Calculated properties

[Stillinger-Weber (force field)] zinc selenide (I4/m): unit cell volume = 485.9 Å³, number of atoms in the cell = 16
[hybrid DFT (HSE06)] LiSrSeF (P4/nmm): volume of the conventional unit cell (Z = 2) = 152.9 Å³
[SevenNet-0 (machine-learned potential)] Al2TaZr3C2 (Cm): unit cell volume = 536.6 Å³, number of atoms in the cell = 32
[DFT (r2SCAN)] ordered Zr0.5Ti0.5N (P4/mmm): volume of the conventional unit cell = 43.81 Å³, number of atoms in the cell = 4
[DFT (r2SCAN)] ZnMgC (P-43m): volume of the unit cell (Z = 4) = 145.9 Å³
[r2SCAN+rVV10] uranyl sulfate (P2_1/c): unit cell volume = 473.9 Å³, number of atoms in the cell = 32
[r2SCAN+SOC] Zn2CuMgSe4 (I-42m): cell volume (Z = 2) = 368.1 Å³
[DFT (r2SCAN)] CoLi2NaH6 (P-3m1): conventional cell volume (10 atoms) = 103.6 Å³